Simulation summary

## MgO in P42/mnm
PET-OMat-S (machine-learned potential) results
volume of the conventional unit cell (Z = 4): 102.2 Å³

## Pb2SnHgTe4 in R-3m
SevenNet-0 (machine-learned potential) results
volume of the conventional unit cell (hexagonal axes): 794.8 Å³
number of formula units Z: 3

## Li3Ba3Sm2ScO9 in C2221, orthorhombic
r²SCAN+rVV10 results
volume of the conventional unit cell (72 atoms): 1039 Å³

## FeNi2Ga in P4/mmm, tetragonal
MACE-MPA-0 (machine-learned potential) results
volume of the conventional unit cell (4 atoms): 48.47 Å³

## MoSSe in Cm
PET-MAD-S 1.6+D3(BJ) (machine-learned potential) results
volume of the conventional unit cell: 231.6 Å³
number of atoms in the cell: 12

## SrCaTe2 in P4/mmm, tetragonal
PBEsol results
volume of the conventional unit cell: 134.9 Å³
number of atoms in the cell: 4
volume per atom: 33.72 Å³

## Ca2HfZrSb4 in P2/m
HSE06 results
volume of the conventional unit cell: 224.1 Å³
number of formula units Z: 1
volume per atom: 28.01 Å³

## ZrTaHf2N4 in R-3m
PET-OMAD-S (machine-learned potential) results
volume of the conventional unit cell (hexagonal axes): 269.4 Å³
number of atoms in the cell: 24
volume per atom: 11.23 Å³

## Sn8Bi2As3P in Pm, monoclinic
r2SCAN results
volume of the conventional unit cell: 377.7 Å³
number of formula units Z: 1

## CScMo in P3m1
r2SCAN results
volume of the conventional unit cell (Z = 3): 132.4 Å³

## CuFeSeS in C222, orthorhombic
r2SCAN results
volume of the conventional unit cell (16 atoms): 328.2 Å³

## NbGeP in P4/nmm
HISS results
volume of the conventional unit cell (6 atoms): 93.53 Å³
volume per atom: 15.59 Å³

## TiTaFeIr in F-43m, cubic
LDA results
volume of the conventional unit cell (16 atoms): 227.1 Å³

## NbCuCo2 in P4/mmm, tetragonal
PBE results
volume of the conventional unit cell (4 atoms): 49.81 Å³
volume per atom: 12.45 Å³

## In4Bi3Sb in Fm-3m
r²SCAN+rVV10 results
volume of the conventional unit cell: 2200 Å³
number of formula units Z: 8
volume per atom: 34.37 Å³

## ScAuS2 in P3m1
PBEsol results
volume of the conventional unit cell: 79.52 Å³
number of atoms in the cell: 4